- triclinic Rb₄In₄As₃P [No. 1]: GGA-PBEsol volume of the unit cell (12 atoms) 381.9 Å³, volume per atom 31.82 Å³
- tetragonal LiSc₂O₃ [No. 141]: GGA-PBEsol volume of the unit cell (48 atoms) 480.5 Å³